Simulation summary

A-type lanthanum sesquioxide, complex formed by an oxygen vacancy and an oxygen vacancy
functional: r2SCAN
(3−/4−) level relative to the valence band maximum: 4.28 eV